First-principles data

LiReO3 (P2/c) was studied in r²SCAN, where its net magnetic moment equals 0.00 μB/formula unit.
indium oxyiodide (Pca21) was studied in vdW-DF3-opt2, where its net magnetic moment equals 0.00 μB/formula unit.
Ba2FeMnO6 (Amm2) was studied in r2SCAN+U, where its net magnetic moment equals 0.00 μB/formula unit.
Within r²SCAN, Cr5Ge3 (I4/mcm) is found to have a net magnetic moment of 0.00 μB/formula unit.
Within r²SCAN, zirconium monosulfide (P4/nmm) is found to have a net magnetic moment of 0.00 μB/formula unit.
SrCoGe2O6 (C2/c) was studied in r2SCAN+U, where its net magnetic moment equals 0.00 μB/formula unit.
Within r2SCAN+rVV10, Co4PtTi (F-43m) (remark: doubtful) is found to have a net magnetic moment of 6.43 μB/formula unit.
Within r²SCAN, NpO4Rb3 (P2/c) is found to have a net magnetic moment of 2.0 μB/formula unit.
Na2PdSe2 (Cmc21) was studied in HSE06+D3, where its net magnetic moment equals 0.00 μB/formula unit.
FeS2SbSe2 (P-6m2) was studied in DFT-LDA (remark: not the ground state), where its net magnetic moment equals 1.80 μB/formula unit.
Within r²SCAN, KRu2O6 (P-31m) is found to have a net magnetic moment of 0.00 μB/formula unit.
Within r2SCAN+U+rVV10, Br5CaFeK (C2/c) is found to have a net magnetic moment of 0.00 μB/formula unit.
CuScGaO4 (P2/m) was studied in r²SCAN, where its net magnetic moment equals 0.00 μB/formula unit.
Within r2SCAN+U, CrNi3O16P4 (Pm) is found to have a net magnetic moment of 6.0 μB/formula unit.
HfTe6VW (P3m1) was studied in rev-vdW-DF2 (remark: another spin order may be lower), where its net magnetic moment equals 1.22 μB/formula unit.
Within HSE, K3MoO5 (P4/nmm) is found to have a net magnetic moment of 0.00 μB/formula unit.
Within r2SCAN+rVV10, Ca2SSe (R-3m) is found to have a net magnetic moment of 0.00 μB/formula unit.
FeMnNiSi (F-43m) was studied in r²SCAN, where its net magnetic moment equals 5.0 μB/formula unit.
As3Cr2In (R3m) was studied in r2SCAN+rVV10, where its net magnetic moment equals 0.38 μB/formula unit.
Within vdW-DF3-opt2, GeSi (Pnma) is found to have a net magnetic moment of 0.00 μB/formula unit.
Within revTPSS, CeRu2Si2 (I4/mmm) (remark: in its own antiferromagnetic order) is found to have a net magnetic moment of 0.00 μB/formula unit.
Within r2SCAN+rVV10, Ga5SrY4 (Cmcm) (remark: the magnetic order is undecided) is found to have a net magnetic moment of 0.65 μB/formula unit.
Within r2SCAN+rVV10, Fe3RuS8 (R-3) is found to have a net magnetic moment of 0.00 μB/formula unit.
Within GGA-PBEsol, TbFeSi (P4/nmm) (remark: 4f moments left out) is found to have a net magnetic moment of 0.00 μB/formula unit.